[DFT-r2SCAN] Na2BaTe2 (space group P-3m1): unit cell volume (5 atoms) = 184.1 Å³
[DFT-r2SCAN] RuNiAl3 (space group I4mm): unit cell volume = 130.5 Å³, number of formula units Z = 2
[PBE0] trigonal Te (space group P3121): unit cell volume = 112.1 Å³, number of atoms in the cell = 3, volume per atom = 37.35 Å³
[SevenNet-0 (machine-learned potential)] Co2ZrSi2 (space group I4/mmm): unit cell volume (Z = 2) = 135.9 Å³, volume per atom = 13.59 Å³
[DFT-HSE06] Ga3BP4 (space group Pmm2): unit cell volume (Z = 1) = 143.2 Å³, volume per atom = 17.90 Å³
[PET-OMat-S (machine-learned potential)] Co3PtNi2 (space group P2/m): unit cell volume (Z = 1) = 70.86 Å³, volume per atom = 11.81 Å³
[r2SCAN+U] CaMg14VO16 (space group P4/mmm): unit cell volume (Z = 1) = 309.8 Å³
[BEEF-vdW] ScHf3N2S2 (space group P3m1): unit cell volume (Z = 1) = 115.7 Å³
[BEEF-vdW] η-carbide-type Ti4Ni2O: unit cell volume = 1466 Å³, number of atoms in the cell = 112, volume per atom = 13.09 Å³
[DFT-r2SCAN] K2TlBr3 (space group Immm): unit cell volume = 438.2 Å³, number of atoms in the cell = 12
[PET-MAD-S 1.6+D3(BJ) (machine-learned potential)] β-germanium(IV) nitride (space group P6_3/m): unit cell volume (Z = 2) = 171.1 Å³
[DFT-PBEsol] In2GaN3 (space group I4/mmm): unit cell volume (Z = 2) = 140.0 Å³
[DFT-PBE] GeSi2 (space group Imm2): unit cell volume (Z = 4) = 256.8 Å³, volume per atom = 21.40 Å³
[PET-OMAD-S (machine-learned potential)] ordered Cs0.5Na0.5GeBr3 (space group Pm): unit cell volume = 329.2 Å³, number of atoms in the cell = 10
[vdW-DF2] Mg2Sb (space group I4/mmm): unit cell volume = 308.6 Å³, number of atoms in the cell = 12
[PET-OMAD-S (machine-learned potential)] ordered Cu2Sn0.5Ge0.5S3 (space group Cm): unit cell volume (24 atoms) = 448.9 Å³